DFT results

DFT-PBEsol gives Ni3AgC (space group #221) a unit cell volume of 54.05 Å³, a number of formula units Z of 1 and a volume per atom of 10.81 Å³.
PET-MAD-S 1.6 (machine-learned potential) gives Hf5Nb3 (space group Pm) a unit cell volume of 165.7 Å³, a number of atoms in the cell of 8 and a volume per atom of 20.72 Å³.
BEEF-vdW gives zircon-type yttrium arsenate a unit cell volume of 325.7 Å³ and a number of formula units Z of 4.
PET-OMat-S+D3(BJ) (machine-learned potential) predicts that GeS2 (space group P42/nmc) has a unit cell volume of 129.4 Å³ and a number of formula units Z of 2.
DFT-PBE predicts that CsVAs2Te7 (space group #5) has a unit cell volume of 944.5 Å³ and a number of formula units Z of 2.
SevenNet-0 (machine-learned potential) predicts that V3Cr (space group #225) has a unit cell volume (Z = 4) of 205.5 Å³.
DFT-PBEsol gives Cd3Hg3Se5Te (space group #156) a unit cell volume of 354.6 Å³ and a number of formula units Z of 1.
DFT-r2SCAN predicts that potassium monophosphide (space group #19) has a unit cell volume of 446.6 Å³ and a number of atoms in the cell of 16.